Computed values

## Rb2TaNbO6 in Pm, #6
MACE-MPA-0 (machine-learned potential) results
remark: doubtful: it relaxed to a cell whose proportions differ from the given one's by over 8%
cell volume V (10 atoms): 143.8 Å³
volume per atom: 14.38 Å³

## NaAuSe in P4/nmm
PET-MAD-S 1.6 (machine-learned potential) results
cell volume V: 131.7 Å³
number of formula units Z: 2

## CsAg7Bi8F32 in Immm
r²SCAN0 results
cell volume V (96 atoms): 1489 Å³

## Au2Sn3Pb in P-4m2, #115
PET-OMat-S (machine-learned potential) results
cell volume V: 161.8 Å³
number of formula units Z: 1

## Pb4S2SeTe in C2/m
r2SCAN results
cell volume V: 468.2 Å³
number of formula units Z: 2
volume per atom: 29.26 Å³

## RbCu2Zn2As3 in P-4m2, #115
AM05 results
cell volume V (Z = 1): 162.8 Å³

## Pb2MgSSe2 in Immm, #71
PBEsol results
cell volume V (12 atoms): 300.9 Å³
volume per atom: 25.07 Å³

## TiNbSi4 in Amm2
PBEsol results
cell volume V (12 atoms): 171.2 Å³